Calculated properties

r2SCAN+rVV10 run on SrAu2GeSe2S2 [C2] finished: energy above the hull (EAH) = 55 meV/atom, cohesive energy = 3.90 eV atom⁻¹, crystal density = 6.40 g/cm3, ΔH_f (incl. SOC) = -0.736 eV atom⁻¹
r2SCAN+SOC run on orthorhombic Sr2Si, valence-band holes (remark: The undoped crystal's own electrons and holes change the coefficient by 10 μV/K or more up to 10¹⁸ per cm³ at 600 K and up to 10¹⁹ at 900 K, and the second set's often at heavier doping and lower temperature too. Those values, of which some even have their sign reversed, hang on the gap, and on giving electrons and holes the same relaxation time. r2SCAN usually makes a gap too narrow) finished: Seebeck coefficient (1e+18 cm⁻³ doping, 300 K) = 535 μV K⁻¹, Seebeck coefficient (1e+19 cm⁻³ doping, 300 K) = 341 μV K⁻¹, Seebeck coefficient (1e+20 cm⁻³ doping, 300 K) = 168 μV K⁻¹, Seebeck coefficient (1e+21 cm⁻³ doping, 300 K) = 44 μV K⁻¹
HSE06+SOC run on LiTaO3 [Pnma], valence-band holes finished: maximum power factor divided by relaxation time at 300 K = 20 ×10¹⁰ W/(m K² s), maximum power factor divided by relaxation time at 600 K = 38 ×10¹⁰ W/(m K² s), maximum power factor divided by relaxation time at 900 K = 50 ×10¹⁰ W/(m K² s)
hybrid DFT (HSE06) run on CdZn3Se4 [Amm2], interstitial H atom (H_i) finished: (+1/-1) CTL above the VBM = 1.52 eV, (+1/-1) CTL below the CBM = 0.51 eV
DD-RSH-CAM run on C-type Y2O3, Li-on-Y substitution (Li_Y), site 8a at 0 0 0 finished: full width at half maximum of the emission band at 300 K for electron capture at charge -1 = 0.72 eV
rev-vdW-DF2 run on CdCl2-type CoCl2, freestanding sheet, 2 layers finished: cleavage energy = 0.2 J m-2
r2SCAN+U run on Li4MnCr3(PO4)4 [Pm] finished: Curie temperature = 14 K, T_MFA = 31 K, paramagnetic Curie–Weiss temperature = -28 K, bandwidth of spin-wave excitations = 3.8 meV
DFT (r2SCAN) run on NiAs-type TiSb [P63/mmc] finished: max. phonon frequency = 248 cm⁻¹, ⟨ω_ph⟩ = 165 cm⁻¹, first-moment Debye temperature = 316 K, largest phonon band gap = 38 cm⁻¹, ZPE = 30.6 meV/atom, heat capacity per unit mass at constant volume and 298 K = 0.277 J/(g K)
EAM (force field) run on TiCu3Al8 [C222], at 12 GPa (remark: doubtful: it relaxed to a cell whose proportions differ from the given one's by over 8%) finished: average volume per atom = 14 Å^3/atom
DFT (r2SCAN) run on ThCr2Si2-type BaPd2As2 [I4/mmm] finished: average volume per atom = 21 Å^3/atom
DFT (r2SCAN) run on Sr2AmOsO6 [P21/c] finished: electric field gradient V_zz at Sr = -4.62 ×10²¹ V/m², (V_xx − V_yy)/V_zz at the Sr site = 0.17, magnitude of e²qQ/h at the Sr site = 34.0 MHz, frequency of the uppermost Sr NQR line = 5.66 MHz
r2SCAN with HSE06 band edges run on Mg6ZrO8 [Fm-3m], interstitial O (O_i) (remark: further charges may be stable; The perfect crystal gains by a distortion that a defect or a carrier set off in another calculation, so it is probably unstable at 0 K, and these numbers are for the undistorted form) finished: acceptor ionization energy (0/-1) = 1.98 eV, (0/-1) CTL below the CBM = 4.23 eV, (-1/-2) CTL above the VBM = 3.75 eV, (-1/-2) CTL below the CBM = 2.47 eV
r2SCAN+rVV10 run on Fm-3m Au (111)/R-3 BiI3 (0001) (remark: this method failed a lab check: work of separation) finished: interface separation energy = 0.433 J m-2
rVV10 run on C15 NbCr2 [Fd-3m] finished: average DOS within approximately ±0.2 eV of the Fermi level = 1.222 states/eV per atom
DFT (r2SCAN) run on Mg2SiO4 [Pmma] finished: total magnetic moment per atom = 0.0 Bohr magnetons per atom
vdW-DF2 run on Ba2NH [P-3m1] finished: lowest optical phonon frequency at Γ (imaginary shown as negative) = 71.27 cm⁻¹
DFT (r2SCAN) run on Ba3Dy2O5Cl2 [I4/mmm] finished: ab-plane effective electron mass = 0.53 m₀, c-axis electron effective mass = 1.2 m₀
DFT (r2SCAN) run on Sr3InRhO6 [R-3c] finished: Rh–O nearest-neighbor distance = 2.06 Å, In–O nearest-neighbor distance = 2.22 Å, Sr–O nearest-neighbor distance = 2.51 Å
r2SCAN+rVV10 run on Mo3Te2Se7Br10 [P-1] finished: normalized first moment of the occupied Se 4p projected density of states about the VBM = -3.28 eV, 4p-projected electron count per Br site in the occupied bands = 5.3, normalized first moment of the occupied Br 4p projected density of states about the VBM = -2.31 eV
r2SCAN+D3(BJ) run on Cu2SnBr6 [R-3], freestanding sheet, 1 layer finished: cleavage energy = 0.2 J m-2
r2SCAN+rVV10 run on K2Hf2S5 [C2/c] finished: E_f = -1.7 eV atom⁻¹
hybrid DFT (HSE06) run on NaCoNp2S4 [Cmcm] finished: calculated bandgap energy = 0.9 eV
SevenNet-l3i5 (machine-learned potential) run on CaLiYIn [F-43m] finished: lowest optical phonon frequency at Γ (imaginary shown as negative) = 83.51 cm⁻¹
DFT (PBEsol) run on BaIrPb [P4/nmm], at 8 GPa finished: average volume per atom = 25 Å^3/atom
DFT (r2SCAN) run on Ho2Au5F21 [P-1] finished: electron density-of-states effective mass = 14 m₀, CB effective density of states at 300 K = 1.3e+21 per cm³, energy separation between the two lowest conduction bands = 0.12 eV, hole effective mass m_h* = 30 m₀, m_dh* = 18 m₀, effective DOS N_v (T = 300 K) = 1.9e+21 per cm³
DFT (r2SCAN) run on Ni4BiSb12 [Im-3] (remark: metallic, and in good metals electrons carry most of the heat) finished: bulk/shear modulus ratio = 2.27, longitudinal elastic wave velocity (v_l) = 4.01 km/s, shear wave velocity = 2.11 km/s, Debye-averaged speed of sound = 2.36 km/s, Debye temperature θ_D = 246 K, κ_min = 0.56 W m⁻¹ K⁻¹
hybrid DFT (HSE06) run on Ba2SrPbPt2O6 [Cm] (remark: doubtful) finished: effective mass of electrons = 0.44 m₀
r2SCAN+rVV10 with HSE06 band edges run on SbAsSe3 [Pnma], Se-on-As antisite (Se_As) (remark: further charges may be stable) finished: ZPL (h⁺ capture at q = -1) = 0.48 eV, reorganization energy for hole capture by the q = -1 defect = 0.22 eV, average phonon energy for hole capture in charge state -1 = 16 meV, lower bound to the Huang-Rhys S factor for hole capture at a centre in charge state -1 = 13.7, classical hole capture barrier from the configuration coordinate diagram (initial charge -1) = 0.07 eV, peak photon energy emitted if hole capture by the -1 charge state is radiative = 0.26 eV
DFT (r2SCAN) run on YZr2Al6 [P6/mmm] finished: density of electronic states at ε_F = 0.31 per eV per atom
r2SCAN+U run on Na3FeO3 [Cc] finished: upper limit of the energy barrier to polarisation reversal = 22.7 meV/atom, upper bound to the double-well depth of the polar distortion = 15.0 meV/atom, upper limit on the intrinsic ferroelectric switching field E_sw = 78.5 MV/cm, excess energy of the non-polar reference phase over the polar crystal = 20.4 meV/atom
r2SCAN with HSE06 band edges run on Rh2P/CdSe (10-10) Schottky junction (remark: this method failed its lab check) finished: n-type SBH = 0.11 eV, p-type SBH = 1.31 eV
DFT-LDA run on MgTlBiCl6 [P312] finished: mean electronic dielectric constant ε_∞ = 3.567, directionally averaged long-wavelength refractive index = 1.889, optical anisotropy Δn (n_e − n_o) = -0.073